Simulation summary

## SnCrAgO<sub>4</sub> in Imma
r²SCAN results
total spin moment: 0.00 μB per formula unit

## Sn<sub>2</sub>Fe<sub>3</sub>Ge in P6/mmm
GGA-PBEsol results
magnetic moment: 0.00 μB/formula unit

## PbCoGdSi<sub>2</sub> in Aem2
PBEsol+U results
remark: another spin order may be lower
magnetic moment per formula unit: 7.05 μB

## SrIr2CdBi2 in P-4m2
r²SCAN results
total spin moment per formula unit: 0.00 μB

## ScCo<sub>2</sub>CsCl<sub>8</sub> in C2/m
r²SCAN+U+rVV10 results
net magnetic moment: 0.00 μB per formula unit

## Np<sub>2</sub>LaCs<sub>3</sub>Se<sub>6</sub> in C2/m
r²SCAN+rVV10 results
total spin moment: 8.00 μB/formula unit

## Al<sub>2</sub>Cu<sub>2</sub>NdCa<sub>3</sub>O<sub>10</sub> in P2<sub>1</sub>
r²SCAN results
remark: 4f moments left out
total magnetic moment: 0.00 μB per formula unit

## NiCs<sub>2</sub>F<sub>5</sub> in P4/mmm
sX-LDA results
magnetic moment per formula unit: 0.00 μB

## Fe3P in I-4
BLYP results
net moment: 5.90 μB/formula unit

## MoLi<sub>2</sub>S<sub>4</sub> in I-42m
r²SCAN+rVV10 results
net magnetic moment: 0.00 μB per formula unit

## Ti6Ru6AsP5 in P-62m
r²SCAN results
magnetic moment: 0.00 μB/formula unit

## ZrMg<sub>2</sub>O<sub>4</sub> in P4<sub>3</sub>22
r²SCAN results
total magnetic moment per formula unit: 0.00 μB

## PbCsSb in P6<sub>3</sub>mc
r²SCAN+rVV10 results
total spin moment: 0.00 μB/formula unit

## CoMn<sub>15</sub> in Pm-3m
GGA-PBEsol results
remark: another spin order may be lower
total magnetic moment: 15.97 μB per formula unit

## VFeCoGa in P42/mmc
GGA-PBEsol results
remark: another spin order may be lower
net moment: 0.98 μB per formula unit

## RhPd<sub>5</sub>Te<sub>4</sub> in P1
r²SCAN results
magnetic moment: 0.00 μB/formula unit